{"formula": "La2ScAlO6", "sg": "No. 14", "case": "Si(Al) center", "xc": "r2SCAN with HSE06 band edges", "remark": "further charges may be stable", "0–0 transition energy for hole capture starting from charge state 0 [eV]": 5.03, "lattice relaxation energy for hole capture by the 0 charge state [eV]": 0.85, "⟨ħω⟩ (h⁺ capture, initial q = 0) [meV]": 63, "HR factor S, lower limit (h⁺ capture, charge state 0)": 13.5, "classical hole capture barrier from the configuration coordinate diagram (initial charge 0) [eV]": 5.17, "free-to-bound emission peak (radiative hole capture, initial q = 0) [eV]": 4.18}
{"formula": "Sc2S3", "sg": "Pnma", "xc": "DFT-HSE06", "remark": "doubtful: the result may have an error that comes from the set-up or the analysis", "d_avg (S site to first-shell neighbours) [Å]": 2.684}
{"formula": "EuCuP", "sg": "No. 194", "xc": "DFT-r2SCAN", "plasma energy ħω_p [eV]": 1.75, "vF,rms [×10⁵ m/s]": 2.51, "ρλ [×10⁻¹⁶ Ω m²]": 43.3, "lowest free-carrier plasma energy [eV]": 1.16, "highest plasma frequency ωp in any direction [eV]": 1.98, "ρ0λ along the best axis [×10⁻¹⁶ Ω m²]": 34.3}
{"formula": "La2NiSnO6", "sg": "No. 148", "xc": "r2SCAN+U", "modulus of the Ni atomic spin moment with SO coupling [Bohr magnetons]": 1.70}
{"formula": "Ba3CdRuO6", "sg": "No. 167", "xc": "DFT-r2SCAN", "O quadrupolar coupling magnitude [MHz]": 3.20, "highest-frequency O NQR line [MHz]": 0.862}
{"formula": "Sr2FeO2F2", "sg": "I4/mmm", "case": "-3.6% uniaxial strain along [110]", "xc": "DFT-PBEsol", "remark": "doubtful", "lowest q = 0 optical phonon frequency ν_opt (minus sign if imaginary) [cm^-1]": 120.6}
{"formula": "ordered ZnSe0.75S0.25", "sg": "No. 160", "case": "CB electrons", "xc": "r2SCAN+SOC", "thermoelectric power (TEP) at 300 K with doping of 1e+18 per cubic centimetre [μV K⁻¹]": -251, "thermoelectric power (TEP) at 300 K with doping of 1e+19 per cubic centimetre [μV K⁻¹]": -92, "thermoelectric power (TEP) at 300 K with doping of 1e+20 per cubic centimetre [μV K⁻¹]": -25}
{"formula": "ScAgSe2", "sg": "No. 164", "case": "at 2 GPa", "xc": "DFT-PBEsol", "lowest q = 0 optical phonon frequency ν_opt (minus sign if imaginary) [cm^-1]": 71.00, "mean phonon thermal conductivity κph at a temperature of 300 K [W/(m K)]": 1.549, "lattice thermal conductivity perpendicular to the c axis at 300 K [W/(m K)]": 1.646, "c-axis κ_lat at 300 K [W/(m K)]": 1.356, "isotopically pure lattice thermal conductivity κ_pure at 300 K, averaged over x, y and z [W/(m K)]": 1.553}
{"formula": "Li2NiO3", "sg": "No. 12", "xc": "DFT-HSE06", "high-frequency dielectric constant ε∞": 5.93, "refractive index": 2.44, "linear birefringence": 0.604, "electronic zero-frequency reflectivity R(0)": 0.175, "electronic dipole polarizability [Å³ per formula unit]": 7.01}
{"formula": "ordered CuInSe1.5S0.5", "sg": "No. 5", "case": "CB electrons", "xc": "HSE06+SOC", "thermoelectric power (TEP) at 300 K with doping of 1e+18 per cubic centimetre [μV K⁻¹]": -205, "thermoelectric power (TEP) at 300 K with doping of 1e+19 per cubic centimetre [μV K⁻¹]": -69, "thermoelectric power (TEP) at 300 K with doping of 1e+20 per cubic centimetre [μV K⁻¹]": -22}
{"formula": "Pd8Sb2Se", "sg": "No. 12", "xc": "DFT-r2SCAN", "minimum Pd–Se interatomic distance [Å]": 2.55, "minimum Pd–Sb interatomic distance [Å]": 2.60}
{"formula": "C3H10Cl5Hg2N", "sg": "P-1", "xc": "r2SCAN+SOC", "hole-band spin splitting [meV]": 0.00, "coefficient α of the SOC-induced valence-band spin splitting [eV Å]": 0.00, "SOC-induced conduction-band spin splitting [meV]": 0.00, "spin-splitting parameter α of the conduction band [eV Å]": 0.00}
{"formula": "Rb2AuBrF8", "sg": "No. 71", "xc": "DFT-r2SCAN", "effective mass of holes in the b direction [m_e]": 3.0, "effective mass of holes in the a direction [m_e]": 4.0}
{"formula": "film of Sn(101) on Bi(01-12), coincidence cell 4", "xc": "r2SCAN+rVV10", "work of separation per unit area [J m-2]": 0.710, "shortest interatomic distance across the interface [Å]": 3.04, "work function of Sn minus that of Bi [eV]": 0.373}
{"formula": "Y2Ni4PdAs3", "sg": "No. 115", "xc": "DFT-r2SCAN", "minimum Ni–As interatomic distance [Å]": 2.26, "minimum Ni–Pd interatomic distance [Å]": 2.42, "minimum Y–Ni interatomic distance [Å]": 3.06}
{"formula": "La3Ni7Ru2", "sg": "No. 166", "xc": "DFT-r2SCAN", "principal EFG component Vzz at the Ru site [×10²¹ V/m²]": -2.43, "asymmetry parameter of the electric field gradient at Ru": 0.00, "Ru quadrupolar coupling magnitude [MHz]": 27.0, "highest-frequency Ru NQR line [MHz]": 8.11}
{"formula": "amorphous silicon boron zirconium oxide (Si0.77B0.12Zr0.11O1.94)", "xc": "r2SCAN+rVV10", "remark": "a learned potential made the glass", "mean Born charge of B [e]": 2.30, "mean Born charge of O [e]": -1.71, "mean Born charge of Si [e]": 3.33, "mean Born charge of Zr [e]": 4.31}
{"formula": "lautite (CuAsS)", "xc": "HSE06+SOC", "thermoelectric power of the undoped crystal parallel to the c axis at 300 K [μV K⁻¹]": 67, "thermoelectric power of the undoped crystal parallel to the c axis at 600 K [μV K⁻¹]": 197, "thermoelectric power of the undoped crystal parallel to the c axis at 900 K [μV K⁻¹]": 204}
{"formula": "CaLa2Pt", "sg": "No. 160", "xc": "DFT-r2SCAN", "reflectivity for light of wavelength 450 nm [%]": 48, "reflectivity for light of wavelength 550 nm [%]": 55, "reflectivity for light of wavelength 633 nm [%]": 58, "reflectivity for light of wavelength 650 nm [%]": 59}
{"formula": "ordered CuScS0.5Te1.5", "sg": "No. 5", "case": "+1% biaxial strain in the (100) plane", "xc": "DFT-PBEsol", "strain-induced change in total energy [meV/atom]": 1.302, "average in-plane stress (σxx + σyy)/2 (tensile > 0) [GPa]": 0.924}
{"formula": "Sr3Mg2Ag2As4", "sg": "P-3m1", "xc": "PET-OMat-S+D3(BJ) (machine-learned potential)", "remark": "without LO-TO splitting", "highest phonon wavenumber at q = 0 (without LO–TO splitting) [cm^-1]": 279}
{"formula": "Y3Ni7B2", "sg": "No. 166", "xc": "DFT-r2SCAN", "lightness (L*)": 78, "CIELAB a* (+ red, − green)": 1, "b* coordinate in CIELAB colour space": 2, "chroma C*": 2}
{"formula": "RbIO4", "sg": "I41/a", "case": "interstitial Li, in equilibrium with the phases into which the crystal would decompose", "xc": "r2SCAN with HSE06 band edges", "remark": "further charges may be stable", "ΔHf (EF = E_VBM + Eg/2) [eV]": 0.25}
{"formula": "ordered AgGa0.5Al0.5O2", "sg": "No. 164", "case": "hole transport", "xc": "HSE06+SOC", "thermoelectric power (TEP) at 600 K with doping of 1e+18 per cubic centimetre [μV K⁻¹]": 834, "thermoelectric power (TEP) at 600 K with doping of 1e+19 per cubic centimetre [μV K⁻¹]": 636, "thermoelectric power (TEP) at 600 K with doping of 1e+20 per cubic centimetre [μV K⁻¹]": 438, "thermoelectric power (TEP) at 600 K with doping of 1e+21 per cubic centimetre [μV K⁻¹]": 239}
{"formula": "RuCu4Al5", "sg": "P4/mmm", "xc": "DFT-PBEsol", "cell volume per atom [A^3/atom]": 13.0}
{"formula": "BeNaAgSiSe4", "sg": "No. 5", "xc": "SOGGA", "effective mass of electrons [m_e]": 0.18}
{"formula": "La2PdCuZn4", "sg": "No. 38", "xc": "DFT-r2SCAN", "density of states at the Fermi level [per eV per atom]": 0.40}
{"formula": "Ti3ZnN", "sg": "No. 63", "case": "compare: mixture", "xc": "RPBE against the same mixture relaxed again", "RPBE reaction energy for formation from the competing phases [meV/atom]": -30}
{"formula": "tetragonal zirconium oxide sulfide", "case": "at 600 K", "xc": "DFT-r2SCAN", "third-order force as a percentage of the second-order force for classical thermal displacements": 15, "percent 4-phonon contribution to τ⁻¹ of heat-carrying phonons": 7, "percentage contribution of tunneling to thermal conductivity": 4}
{"formula": "Hf3PtS8", "case": "Pt(Hf)^0 center (site 1 of 2) in a sheet, 36-atom cell, from the pure elements", "xc": "DFT-HSE06", "E_f [eV]": 4.03}
{"formula": "ordered AgInTe1.5S0.5", "sg": "No. 5", "xc": "r2SCAN+rVV10", "convex hull distance ΔE_hull [meV/atom]": 22, "cohesion energy [eV atom⁻¹]": 3.15, "ρ [g cm⁻³]": 5.79, "E_form (SOC) [eV atom⁻¹]": -0.364}
{"formula": "TaNi2In", "sg": "No. 225", "xc": "PET-OMat-S (machine-learned potential)", "remark": "without LO-TO splitting", "highest phonon wavenumber at q = 0 (without LO–TO splitting) [cm^-1]": 193}